r2SCAN+U predicts that Sc₂V₃F₁₅ (scandium vanadium fluoride) (Pmm2) has a formation energy of -3.6 eV/atom. r²SCAN predicts that BaBiO2Cl (Cmcm) has a formation energy of -2.2 eV/atom. TPSS predicts that the Hf-Ni compound HfNi₂ (Fd3̄m) (lattice parameters set to HfW₂ values) has a net magnetic moment of 0.0 μB/atom. r2SCAN+rVV10 predicts that lithium iron sulfide (Li₂FeS₂) (P3m1) has a density of 2.78 g/cm³, an energy above competing phases of 64 meV/atom and a cohesive energy of 3.92 eV/atom. HSE gives OS₂SnTh (P4/nmm) a calculated least direct gap of 1.43 eV. r2SCAN+rVV10, from the optical spectrum gives BrClOW (C2/m) a plasma energy of the free electrons of 3.51 eV. r²SCAN predicts that Cs2CaSnO4 (Pca21) has a formation energy of -2.1 eV/atom. GLLB-SC gives HZO (HfZrO₄) (Pc) (-1% (001) biaxial strain) a mean electron effective mass of 2.39 m_e. r2SCANh gives Ti₇F₂₇ (titanium fluoride) (C2) a calculated least direct gap of 1.87 eV and a density of 2.08 g/cm³. optB86b-vdW gives BaSb₂ (barium antimonide) (P2₁/m) a formation energy of -0.8 eV/atom. GGA-PBEsol predicts that neutral interstitial Te (Teᵢ) in ReSTe (I4̄m2) (calculated in a cell of 24 atoms) has a calculated gap between filled and empty levels of 0.048 eV. r²SCAN predicts that RbNa₂Nb₃O₉ (rubidium sodium niobium oxide) (P3c1) has a net magnetic moment of 0.0 μB/atom. GGA-PBE gives α-Cl₈Na₂Ti₃ a density of 2.57 g/cm³, an energy above competing phases of 102 meV/atom, a cohesive energy of 3.81 eV/atom and a states at Fermi level of 0.86 per eV per atom. HSEsol predicts that a 2D sheet of tin(IV) sulfide (SnS₂) (bilayer, parallel stacking, S over Sn) has an ionization energy of 7.4 eV. r2SCAN+rVV10 predicts that CCl₂CsO₃Tl₃ (Pm) has a density of 6.02 g/cm³ and a cohesive energy of 4.08 eV/atom. PBE+D3(BJ) predicts that a 2D sheet of SSeSn (P3m1) (N = 5 layers) has a cleavage energy of 0.4 J/m2. r2SCAN0 gives Ba₂MgF₆ (barium magnesium fluoride) (P3̄m1) a calculated least direct gap of 11.18 eV, a density of 5.42 g/cm³ and an energy above competing phases of 8 meV/atom. HSE predicts that Bi₂O₇Si₂ (P1̄) has a calculated least direct gap of 4.91 eV. r²SCAN predicts that SrRhF₈ (strontium rhodium fluoride) (P1̄) has a largest atomic moment of 0.97 μB, a magnetisation of 0.00 T and a lead of parallel spins over the best other order of -2 meV per magnetic atom. GGA-PBE gives a (100) slab of MgZnO₂ (magnesium zinc oxide) (Pmn2₁) (slab thickness = 9.9 Å) a surface ionization energy of 5.8 eV. r2SCAN+U predicts that CuMn₁₂Cl₂₆ (copper manganese chloride) (P1̄) (remark: the magnetic order is undecided) has a largest atomic moment of 4.50 μB. GGA-PBE gives the (110) surface of L10 MnGa (P4/mmm) (15.3 Å film) a mean distance to the nearest neighbour of 2.630 Å, a distance between the film's outermost nuclei of 13.79 Å and a shortest distance between two atoms of 2.612 Å. GGA-PBEsol gives SSeZn₂ (P3m1) ((0001) biaxial strain, ε_∥ = +1.6%, ε_⊥ = 0) a lowest optical phonon at the zone centre (negative if imaginary) of 60.91 cm⁻¹. DD-r2SCANH with spin-orbit coupling predicts that Cs₂ThBr₆ (cesium thorium bromide) (Fm3̄m) has a calculated band gap of 6.6 eV.